When rhombohedral Na₄YPu₃S₈ (#166) is calculated with DFT (r2SCAN), the total spin moment is 15.00 μB/formula unit. When Y3In2Ga3O12 (Ia-3d) is calculated with DFT (r2SCAN), the magnetic moment is 0.00 μB per formula unit. When NaVSi2O6 (C2/c) is calculated with DFT (r2SCAN), the total magnetic moment is 0.00 μB/formula unit. We ran DFT (r2SCAN) on hexagonal Zr₇B₁₀N₂ (#187) and found that its magnetic moment per formula unit is 0.00 μB. When Na2Sr2N (P-3m1) is calculated with r2SCAN+rVV10, the total magnetic moment is 0.00 μB/formula unit. We ran r2SCAN+rVV10 on monoclinic NiVTe₄ (#12) and found that its total magnetic moment is 0.00 μB/formula unit. When monoclinic TlAl₃Te₅ (#8) is calculated with r2SCAN+rVV10, the magnetic moment per formula unit is 0.00 μB. When Li7Ge2O6F3 (Cmc21) is calculated with r2SCANh, the total magnetic moment is 0.00 μB/formula unit. When La2Fe3ZnSb4 (P-4m2) is calculated with DFT-PBEsol (remark: another spin order may be lower), the magnetic moment per formula unit is 2.33 μB. We ran r2SCAN+U on cubic MgNiO₂ (#227) and found that its net moment per formula unit is 2.0 μB. We ran DFT (r2SCAN) on hexagonal TiWSi₄ (#181) and found that its total spin moment is 0.00 μB/formula unit. We ran DFT (r2SCAN) on tetragonal Sc₂GeSe (#141) and found that its total magnetic moment is 0.00 μB/formula unit. When tetragonal FeAlGe (#107) is calculated with AM05 (remark: other calculations of this phase find no net moment), the total spin moment per formula unit is 0.98 μB. We ran r2SCAN+U on NiPtO4 (I41md) and found that its total magnetic moment is 2.29 μB per formula unit. When cubic KSrSb (#216) is calculated with r2SCAN+rVV10, the net magnetic moment per formula unit is 0.00 μB. When tetragonal Fe₂PtAl₃ (#123) is calculated with SOGGA (remark: other calculations of this phase find no net moment), the magnetic moment is 0.54 μB per formula unit. When orthorhombic Li₃Mn₂SnAs (#74) is calculated with DFT (r2SCAN), the total spin moment is 0.00 μB/formula unit. We ran DFT-PBEsol on RhPtCoAl3 (P4mm) (remark: another spin order may be lower) and found that its net moment per formula unit is 0.67 μB. We ran DFT (r2SCAN) on tetragonal Ta₄W₅ (#139) and found that its magnetic moment is 0.00 μB/formula unit. When orthorhombic K₂AgAu₂ (#44) is calculated with r2SCAN+rVV10, the magnetic moment per formula unit is 0.00 μB. We ran DFT (r2SCAN) on rhombohedral Ni₃AuS₄ (#166) and found that its magnetic moment is 1.09 μB per formula unit. We ran r2SCAN+U on monoclinic Ba₃SrCo₄O₁₂ (#6) and found that its total magnetic moment is 0.00 μB/formula unit. When monoclinic TaSiI₄Cl₄ (#6) is calculated with r2SCAN+rVV10, the magnetic moment is 0.00 μB per formula unit. We ran MS0 on tetragonal CrMnPt₄Al₂ (#99) and found that its net moment is 0.00 μB per formula unit. We ran DFT (r2SCAN) on orthorhombic K₂Mn₃S₄ (#72) and found that its magnetic moment per formula unit is 0.00 μB. When orthorhombic VOF (#31) is calculated with DFT-PBE, the magnetic moment is 2.00 μB per formula unit. We ran DFT (r2SCAN) on GdNiAs (F-43m) and found that its magnetic moment is 0.00 μB/formula unit. We ran HISS on orthorhombic PrAsTe (#62) (remark: other calculations of this phase find no net moment) and found that its total magnetic moment is 2.00 μB per formula unit. We ran DFT (r2SCAN) on orthorhombic FeBe₂B₂ (#58) and found that its magnetic moment is 0.00 μB/formula unit. We ran DFT (r2SCAN) on orthorhombic Ca₃Mn₂O₇ (#36) and found that its magnetic moment is 0.00 μB per formula unit. We ran DFT-PBE on orthorhombic KBiHf₂O₆ (#31) and found that its net magnetic moment per formula unit is 0.00 μB. We ran r2SCAN+rVV10 on trigonal ReNbTe₄ (#156) (remark: another spin order may be lower) and found that its magnetic moment is 1.35 μB/formula unit.